crystal	symmetry	system	functional	remark	result
melt-quenched amorphous HfO2-Al2O3-La2O3 (22.5 mol% Al2O3 and 9.9 mol% La2O3, balance HfO2)	-	-	r2SCAN+rVV10	a learned potential made the glass	density 7.25 g/cm³
BiGa2SbO8	Cmmm	121Sb Mössbauer spectrum	r2SCAN	-	isomer shift against InSb (Sb) 8.23 mm/s; quadrupole coupling (Sb) 3.05 mm/s; field gradient Vzz (Sb) -6.95 ×10²¹ V/m²; field gradient's asymmetry (Sb) 0.92